{"compound": "BaAu2GeSe2S2", "space_group": "C2", "method": "HSE06", "electronic part of the relative permittivity (εel)": 6.31, "real part of the refractive index": 2.51, "birefringence": 0.289, "below-gap reflectance": 0.185, "αel [Å³ per formula unit]": 31.9}